First-principles data

## Ti2Co3Ir3 (R-3m)
optB88-vdW results
cell volume V (hexagonal axes, Z = 3): 317.3 Å³

## Ti3SnH2 (Ama2)
r2SCAN results
cell volume V (24 atoms): 304.3 Å³

## zincblende CdS
Stillinger-Weber (force field) results
cell volume V (Z = 4): 198.7 Å³

## Na2Y2HfS6 (C2/m)
r2SCAN results
cell volume V: 521.8 Å³
number of formula units Z: 2
volume per atom: 23.72 Å³